DFT results

## K2Au2ThTe4 [C2/m]
r2SCAN+rVV10 results
E_above_hull: 27 meV atom⁻¹
cohesive energy of the solid: 3.85 eV atom⁻¹
crystallographic density Dx: 6.92 g cm⁻³
formation enthalpy with spin-orbit coupling: -0.971 eV atom⁻¹

## ZrMo5 [Cmmm]
r2SCAN+SOC results
volume: 16.5 Å³ per atom

## SrMg2Bi2 [P-3m1], (10-12) surface
DFT-r2SCAN results
specific surface energy: 0.56 J/m2

## Ba2ZnO3(001) (C2/c) with a barium ditelluride (101) (I4/mcm) overlayer
r2SCAN+rVV10 with HSE06 band edges results
valence-band edge of BaTe2 above that of Ba2ZnO3: 2.21 eV
conduction-band edge of BaTe2 above that of Ba2ZnO3: -1.18 eV

## V3AlC2 [P6_3/mmc]
DFT-r2SCAN results
nearest-neighbour bond length d(V–C): 1.99 Å
nearest-neighbour bond length d(V–Al): 2.74 Å

## CuSiSbS [R3m]
DFT-HSE06 results
calculated Eg: 1.02 eV

## Pt5S3Se5Te2 [P3m1], selenium-site bismuth (Bi_Se) (site 5 of 5), doped with 20% bismuth
r2SCAN+D3(BJ) results
density of states within about 0.4 eV of the Fermi energy: 0.271 states/eV per atom

## purple plague–beryllium telluride (110) interface
DFT-r2SCAN results
interface energy E_int: 1.11 J/m2

## monoclinic ZrO2 [P21/c], Cl on O's site next to Sc on Zr's site
DFT-HSE06 results
remark: the host may rearrange around Cl_O(+3)
pair binding energy (Cl_O⁺³ + Sc_Zr⁻¹ → (Cl_O-Sc_Zr)⁺², positive = bound): 1.36 eV

## Zr3Co2Zn9 [Immm]
DFT-r2SCAN results
mean Bader basin volume V_Bader of Zr: 15.3 Å³
mean Bader basin volume V_Bader of Co: 14.0 Å³
mean Bader basin volume V_Bader of Zn: 15.6 Å³

## ZrNiCuGa [F-43m]
DFT-r2SCAN results
L* value: 71
CIELAB a* (+ red, − green): 6
CIELAB b* (+ yellow, − blue): -3
C*: 7

## CuRhSe2 [R-3m]
DFT-r2SCAN results
formation energy: -0.30 eV atom⁻¹

## Ba2Te2S5 [P-1]
r2SCAN+rVV10 results
barycentre of the filled part of the S 3p band referenced to the valence band edge Ev: -2.55 eV

## Sr2Ir2Zn [Immm]
DFT-r2SCAN results
L* value: 75
CIELAB a* (+ red, − green): 0.00
CIELAB b* (+ yellow, − blue): 6
C*: 6

## Li16MgFe8B7O32 [P1]
DFT-HSE06 results
remark: the magnetic order is undecided
magnetic moment: 0.14 μ_B/atom

## BaSrCaWO6 [P-1]
DFT-r2SCAN results
hole Fröhlich coupling constant: 9.31
mean LO phonon frequency ωLO: 62 meV